[r²SCAN] NdCo12B6 [R-3m]: B0 = 214 GPa
[r²SCAN] NaCaAsO4 [Cmcm]: B0 = 81 GPa